{"compound": "ScHfFeCo", "space_group": "P4mm", "method": "r2SCAN meta-GGA", "energy above hull (E_hull) [meV atom⁻¹]": 93, "crystal binding energy relative to isolated atoms [eV/atom]": 5.14, "density of states at the Fermi level [per eV per atom]": 0.24, "γ_band [mJ/(mol K²)]": 2.28, "crystallographic density Dx [g/cm3]": 9.14, "spin-orbit-corrected formation energy per atom [eV/atom]": -0.203}
{"compound": "V3Ir5", "space_group": "Amm2", "method": "r2SCAN meta-GGA", "energy above hull (E_hull) [meV atom⁻¹]": 27, "crystal binding energy relative to isolated atoms [eV/atom]": 6.76, "density of states at the Fermi level [per eV per atom]": 0.53, "γ_band [mJ/(mol K²)]": 9.92, "crystallographic density Dx [g/cm3]": 16.79, "spin-orbit-corrected formation energy per atom [eV/atom]": -0.554}
{"compound": "Nd5Bi3", "space_group": "P6_3/mcm", "method": "r2SCAN+rVV10", "remark": "4f levels left out", "energy above hull (E_hull) [meV atom⁻¹]": 0.0, "density of states at the Fermi level [per eV per atom]": 0.81, "γ_band [mJ/(mol K²)]": 15.28, "crystallographic density Dx [g/cm3]": 8.86, "spin-orbit-corrected formation energy per atom [eV/atom]": -0.945}
{"compound": "KSmO2", "space_group": "P6_3/mmc", "method": "PBEsol, harmonic", "upper bound over lower bound of the lowest phononic bandgap from DFT-PBEsol (taken as 1 without a gap)": 1.03, "zero-point vibrational energy calculated with PBEsol [meV atom⁻¹]": 44.6, "vibrational entropy at 298 K (PBEsol) [J/(mol K)]": 106.8}